Task: estimate the r2SCAN+rVV10 with HSE06 band edges result for N at the S position in SbPS4 (space group No. 2) (Wyckoff site 2i, x = 0.45, y = 0.08, z = 0.7) (remark: further charges may be stable).
Answer: E(0/−1) - E_VBM 0.61 eV and E_CBM - E(0/−1) 2.13 eV

Task: estimate the r2SCAN meta-GGA result for a Ca5Si3(112) slab (space group No. 140) (terminated by half a plane of Ca over Ca).
Answer: vacuum work function 2.26 eV

Q: What does r2SCAN meta-GGA give for Ti2MnIr2AuGa2 (space group No. 25) (remark: metallic, and in good metals electrons carry most of the heat)?
A: The B/G is 2.56, the speed of sound (longitudinal) is 4.43 km s⁻¹, the transverse elastic wave velocity v_t is 2.24 km s⁻¹, the average speed of sound is 2.52 km s⁻¹, the Debye characteristic temperature is 305 K and the minimum lattice thermal conductivity κ_min is 0.82 W/(m·K).

Task: estimate the rev-vdW-DF2 result for TaCl3Br (space group C2/m).
Answer: E_f -1.41 eV atom⁻¹

Task: estimate the r2SCAN meta-GGA result for TaNb14Al (space group No. 123).
Answer: ρλ product along the least favorable axis 7.06 ×10⁻¹⁶ Ω m²

Task: estimate the r2SCAN meta-GGA result for O at the S position (next to 4 Bi) in SrBi2S4 (space group No. 63) (sublattice concentration 1/16) (remark: doubtful: the cell's symmetry or starting geometry may have kept it from a lower structure).
Answer: lattice parameter along the a axis 4.022 Å, b-axis length 13.18 Å, c-axis length 13.74 Å, average distance from the dopant site to its 4 nearest neighbors 2.631 Å and volume change per atom -1.400 %

Q: What does r2SCAN meta-GGA give for the (100) surface of purple plague (AuAl2) (space group Fm-3m) (ending in 2 Al over Au)?
A: The vacuum work function is 3.74 eV.

Q: What does PBEsol+DMFT give for NbCo5 (space group No. 65)?
A: The highest long-lived on-site d-electron moment in the paramagnetic (PM) phase is 0.586 μB, the largest unscreened (instantaneous) d-shell local moment is 1.737 μB and the mass enhancement m*/m is 1.864.

Task: estimate the r2SCAN+rVV10 result for C19H15BINO2 (space group No. 2).
Answer: energy above hull (E_hull) 208 meV per atom, E_coh per atom 5.28 eV atom⁻¹, crystallographic density D_x 1.74 g/cm³ and ΔE_f with SOC -0.160 eV atom⁻¹

Q: What does r2SCAN+rVV10 give for amorphous Si0.63Ca0.14Zn0.12Zr0.11O1.74 (remark: a learned potential made the glass; this method failed its lab check; its conductivities tend to be low)?
A: The κ_AF(100 K) is 0.404 W/(m·K), the κ_AF(150 K) is 0.538 W/(m·K), the κ_AF(200 K) is 0.628 W/(m·K), the κ_AF(250 K) is 0.691 W/(m·K), the κ_AF(400 K) is 0.803 W/(m·K) and the κ_AF(500 K) is 0.843 W/(m·K).

Q: What does r2SCAN meta-GGA give for Pd6Sb2P (space group No. 189)?
A: The 450 nm reflectance is 49 %, the 550 nm reflectance is 56 %, the 633 nm reflectance is 58 % and the 650 nm reflectance is 58 %.

Task: estimate the r2SCAN+SOC result for electrons in Ca2MgBi2 (space group Cmc21) (remark: The undoped crystal's own electrons and holes change the coefficient by 10 μV/K or more up to 10¹⁸ per cm³ at 300 K, up to 10¹⁹ at 600 K and up to 10¹⁹ at 900 K, and the second set's often at heavier doping and lower temperature too. Those values hang on the gap, and on giving electrons and holes the same relaxation time. r2SCAN usually makes a gap too narrow. HSE06 gives these bands a gap of 0.20 eV).
Answer: maximum power factor per unit relaxation time (PF/τ) at room temperature 4.1 ×10¹⁰ W/(m K² s), maximum power factor per unit relaxation time (PF/τ) at 600 K 11 ×10¹⁰ W/(m K² s) and maximum power factor per unit relaxation time (PF/τ) at 900 K 18 ×10¹⁰ W/(m K² s)

Q: What does LAK give for Al4CoNi (space group No. 10)?
A: The calculated electronic band gap is 0.00 eV.

Q: What does DFT-LDA give for NiCoPd3Al (space group No. 187) (remark: doubtful: it includes the strain energy of another functional's geometry)?
A: The E_f is -0.21 eV atom⁻¹.

Task: estimate the r2SCAN+U+rVV10 result for SiO2 (space group No. 12).
Answer: crystallographic density D_x 2.42 g/cm³
Experimentally, SiO2 (amorphous, fused quartz fiber) has a density of 2.2 g/cm³.

Q: What does DFT (PBEsol) give for a neutral Ge vacancy (next to 4 Sn) in Sn2SiGe3 (space group I-4m2) (30-atom cell, from the pure elements)?
A: The ΔE_f is 1.07 eV.